| Formula | Space group | System | Method | Remark | Result |
|---|---|---|---|---|---|
| Pd₆MgY₅ | Immm | - | r2SCAN meta-GGA | - | distance to the convex hull 39 meV atom⁻¹; cohesive energy (E_coh) 4.76 eV per atom; N(EF) 0.53 per eV per atom; unenhanced Sommerfeld coefficient γ 15.1 mJ/(mol K²); density 7.42 g/cm3 |
| ZnAg₂SiSe₂S₂ | C2 | element: Zn | r2SCAN, harmonic, at constant volume | - | r²SCAN-calculated harmonic lattice heat capacity Cv at 298 K 182.4 J/(mol K) |
| alpha-VIr | Cmmm | -2.4% uniaxial strain along [010] | PBEsol+DMFT | - | electronic specific-heat coefficient γ 4.402 mJ/(mol K²) |
| amorphous Ti70Ca24W6 | - | - | r2SCAN meta-GGA | a learned potential made the glass; the alloy has partly unmixed | N(EF) 1.2 per eV per atom; γ_band 3.4 ×10⁻⁴ k_B/K per atom |